Computed values

Sn2CSi5 (Cmm2, no. 35) | HSE06 | calculated bandgap 0.00 eV
1T-ZrS2 (P-3m1), holes | PBEsol on HSE06 bands + SOC | m*_cond ∥ a at T = 300 K 3.0 m₀ | transport effective mass in the c direction at 300 K 0.33 m₀
K2Sn5Cl12 (C2/m, no. 12) | r2SCAN+rVV10 | calculated min. direct gap 2.12 eV | calculated electronic band gap E_g with SOC included 2.08 eV
Al(111)/BaTiF6(11-20) | r2SCAN+rVV10 (remark: this method failed a lab check: work of separation) | ideal work of separation 0.417 J/m²